Within DFT (PBEsol), SrK6F8 in R-3, rhombohedral is found to have a ΔEf of -2.9 eV per atom.
Within r2SCAN+U, Zn3Mn2Ta4O16 in P1, triclinic is found to have a compression modulus of 125 GPa.